Within r2SCAN+rVV10, a film of Fe(110) (Im3̄m) on InBO₃(101̄1) (R3̄c) (remark: this method failed a lab check: work of separation) is found to have a work of separation of 1.83 J/m². A-site-ordered perovskite Cu₃ErFe₄O₁₂ (at 300 K) was studied in r2SCAN+U, where its cubic forces at classical thermal displacements percent of harmonic equals 14, its four phonon percent of heat carrying phonons scattering equals 13 and its tunnelling percent of conductivity equals 35.